* ScRh2Ni in P4/mmm: HSE06 hybrid DFT electronic density of states near the Fermi level (within about 0.4 eV) 0.707 states/eV per atom
* MgHfZrIn in Pmma, No. 51, 1/1 SL: DFT (PBEsol) electronic density of states near the Fermi level (within about 0.4 eV) 0.830 states/eV per atom
* Ta2RhCu5 in Amm2: HSE03 electronic density of states near the Fermi level (within about 0.4 eV) 0.592 states/eV per atom
* HfZr4Se7Te3 in P3m1, No. 156, neutral Zr-site vacancy (site 4 of 4), supercell of 45 atoms: HSE03 electronic density of states near the Fermi level (within about 0.4 eV) 0.283 states/eV per atom
* Y3Ni8Ga in Cm: HSE06 hybrid DFT electronic density of states near the Fermi level (within about 0.4 eV) 0.520 states/eV per atom
* Cu10CoNi in I4/mmm, No. 139: DFT (PBEsol) electronic density of states near the Fermi level (within about 0.4 eV) 0.615 states/eV per atom, degree of spin polarisation around E_F -46.74 %, modulus of rigidity (Hill average) 61.64 GPa, E_VRH 165.7 GPa, elastic stiffness constant C11 219.4 GPa, elastic stiffness constant C12 154.9 GPa
* YURh4B4C2 in Cmmm, No. 65: MGGAC electronic density of states near the Fermi level (within about 0.4 eV) 0.318 states/eV per atom, degree of spin polarisation around E_F 26.75 %, maximum local spin moment 2.318 Bohr magnetons
* Sc3Co2Ga in P4/mmm: HSE06 hybrid DFT electronic density of states near the Fermi level (within about 0.4 eV) 0.321 states/eV per atom, degree of spin polarisation around E_F 27.59 %, maximum local spin moment 1.518 Bohr magnetons
* SrPd2SnAs in Cmme, Pb substituting for As, 1 in 6: HSE06 hybrid DFT electronic density of states near the Fermi level (within about 0.4 eV) 0.375 states/eV per atom
* PtBi2Se in R-3m, No. 166: DFT-LDA electronic density of states near the Fermi level (within about 0.4 eV) 0.484 states/eV per atom
* Cu3Nb2O8 in P-1, No. 2, Cl on the O site (site 3 of 4), dopant: Cl, 6.25%: DFT (PBEsol) (remark: not the ground state) electronic density of states near the Fermi level (within about 0.4 eV) 0.284 states/eV per atom, degree of spin polarisation around E_F -51.45 %, total spin magnetic moment of the cell 4.997 Bohr magnetons, maximum local spin moment 0.579 Bohr magnetons
* Ca5Ir3S12 in P-62m, No. 189, -0.8% uniaxial strain parallel to [1-100]: DFT (PBEsol) electronic density of states near the Fermi level (within about 0.4 eV) 0.596 states/eV per atom, E(ε) − E(0) 0.105 meV per atom, longitudinal stress in uniaxial tension (+) or compression (−) -0.269 GPa
* CoGe2 in Cmce, +2% uniaxial strain along [100]: DFT (PBEsol) electronic density of states near the Fermi level (within about 0.4 eV) 0.449 states/eV per atom, E(ε) − E(0) 3.324 meV per atom, longitudinal stress in uniaxial tension (+) or compression (−) 3.868 GPa
* Ba2CuFeO3S in P4/nmm, No. 129: DFT (PBEsol) electronic density of states near the Fermi level (within about 0.4 eV) 0.388 states/eV per atom, degree of spin polarisation around E_F -65.37 %, maximum local spin moment 3.558 Bohr magnetons
* Ir3Co11 in P-6m2, No. 187, Au on the Ir site (site 1 of 2), dopant: Au, 16.7%: r2SCAN meta-GGA electronic density of states near the Fermi level (within about 0.4 eV) 0.895 states/eV per atom, degree of spin polarisation around E_F -53.44 %, total spin magnetic moment of the cell 43.12 Bohr magnetons, maximum local spin moment 2.074 Bohr magnetons
* ScPtAl in Pnma, No. 62: HSE06 hybrid DFT electronic density of states near the Fermi level (within about 0.4 eV) 0.382 states/eV per atom
* NbV3Ni8 in Immm, -0.5% biaxial strain in the (001) plane: DFT-LDA electronic density of states near the Fermi level (within about 0.4 eV) 0.771 states/eV per atom
* Ca4Pd3Ag in Pmm2, No. 25: DFT-LDA electronic density of states near the Fermi level (within about 0.4 eV) 0.365 states/eV per atom
* CaMnFeGe2 in I-4m2, neutral H interstitial, 25-atom cell: DFT (PBEsol) electronic density of states near the Fermi level (within about 0.4 eV) 0.585 states/eV per atom, degree of spin polarisation around E_F -31.87 %, total spin magnetic moment of the cell 16.69 Bohr magnetons, maximum local spin moment 2.201 Bohr magnetons
* GaAl4Se7 in Pmn21, neutral Al-on-Se antisite (site 1 of 4), 24-atom cell: r²SCAN+SOC electronic density of states near the Fermi level (within about 0.4 eV) 0.128 states/eV per atom
* PdAu2In6 in C2/c, No. 15: r2SCAN meta-GGA electronic density of states near the Fermi level (within about 0.4 eV) 0.332 states/eV per atom, E − E(Immm ordering) -0.193 meV per atom
* A15 Nb3Ge, Rh on the Ge site, dopant: Rh, 12.5%: r²SCAN+D3(BJ)-ATM electronic density of states near the Fermi level (within about 0.4 eV) 0.924 states/eV per atom
* Nb3MoS8 in R3m, No. 160, -3% equibiaxial strain in (0001): GFN1-xTB (tight binding) (remark: doubtful: it relaxed to a cell whose proportions differ from the given one's by over 8%) electronic density of states near the Fermi level (within about 0.4 eV) 0.815 states/eV per atom, E(ε) − E(0) 16.13 meV per atom, mean in-plane normal stress in the tension-positive convention -5.589 GPa
* HgGeSe in P3m1, No. 156, Zn on the Hg site, 1/9 substitution: HSE06 hybrid DFT electronic density of states near the Fermi level (within about 0.4 eV) 0.151 states/eV per atom